Crystal & Symmetry & Method & Remark & Result \\
\hline
C8H18Cu2I2N2 & P21/c & r2SCAN+rVV10 & - & bandgap pressure coefficient α$_P$ 158 meV/GPa; calculated change in band gap per unit volumetric strain -1.60 eV; calculated logarithmic volume derivative of the minimum direct bandgap -1.82 eV; K 10.1 GPa \\
zinc indium aluminum oxide ZnInAlO$_4$ & #63 & DFT (r2SCAN) & - & bandgap pressure coefficient α$_P$ 34.3 meV/GPa; calculated change in band gap per unit volumetric strain -5.91 eV; calculated logarithmic volume derivative of the minimum direct bandgap -6.20 eV; K 172 GPa \\
barium calcium copper fluoride BaCaCuF$_6$ & #74 & DFT (r2SCAN) & - & bandgap pressure coefficient α$_P$ -24.7 meV/GPa; calculated change in band gap per unit volumetric strain 1.71 eV; calculated logarithmic volume derivative of the minimum direct bandgap 1.65 eV; logarithmic derivative of the magnetic moment with respect to volume 0.05; K 69.0 GPa \\
Sr$_2$TeF$_2$ & #139 & DFT (r2SCAN) & - & bandgap pressure coefficient α$_P$ 20.3 meV/GPa; calculated change in band gap per unit volumetric strain -1.02 eV; calculated logarithmic volume derivative of the minimum direct bandgap -0.75 eV; K 50.5 GPa \\
6H-perovskite NaBa$_3$Ir$_2$O$_9$ & - & DFT (r2SCAN) & - & bandgap pressure coefficient α$_P$ 6.7 meV/GPa; calculated change in band gap per unit volumetric strain -0.61 eV; calculated logarithmic volume derivative of the minimum direct bandgap -0.90 eV; logarithmic derivative of the magnetic moment with respect to volume 0.19; K 91.1 GPa \\
monazite-type neodymium arsenate & - & DFT (r2SCAN) & 4f levels left out & bandgap pressure coefficient α$_P$ 37.7 meV/GPa; calculated change in band gap per unit volumetric strain -4.35 eV; calculated logarithmic volume derivative of the minimum direct bandgap -5.06 eV; K 115 GPa \\
antipovite (Cu$_5$O$_2$(PO$_4$)$_2$) & - & DFT (r2SCAN) & - & bandgap pressure coefficient α$_P$ 2.8 meV/GPa; calculated change in band gap per unit volumetric strain -0.16 eV; logarithmic derivative of the magnetic moment with respect to volume 0.05; K 57.0 GPa \\
strontium arsenide Sr$_5$As$_4$ & #64 & r2SCAN+rVV10 & - & bandgap pressure coefficient α$_P$ -36.7 meV/GPa; calculated change in band gap per unit volumetric strain 1.60 eV; calculated logarithmic volume derivative of the minimum direct bandgap 0.75 eV; K 43.5 GPa \\
Li4TeO5 & P-1 & DFT (r2SCAN) & - & bandgap pressure coefficient α$_P$ 44.3 meV/GPa; calculated change in band gap per unit volumetric strain -3.59 eV; calculated logarithmic volume derivative of the minimum direct bandgap -4.46 eV; K 81.1 GPa \\
KNaEuNbO5 & P4/nmm & DFT (r2SCAN) & - & bandgap pressure coefficient α$_P$ 12.5 meV/GPa; calculated change in band gap per unit volumetric strain -1.02 eV; calculated logarithmic volume derivative of the minimum direct bandgap -0.86 eV; logarithmic derivative of the magnetic moment with respect to volume 0.08; K 81.2 GPa \\
KEr2Cu3Se5 & Cmcm & DFT (r2SCAN) & 4f levels left out & bandgap pressure coefficient α$_P$ -50.7 meV/GPa; calculated change in band gap per unit volumetric strain 2.61 eV; calculated logarithmic volume derivative of the minimum direct bandgap 2.17 eV; K 51.4 GPa \\
C$_{12}$H$_8$BrFO & #9 & r2SCAN+rVV10 & - & bandgap pressure coefficient α$_P$ -106 meV/GPa; calculated change in band gap per unit volumetric strain 1.22 eV; calculated logarithmic volume derivative of the minimum direct bandgap 0.94 eV; K 11.5 GPa \\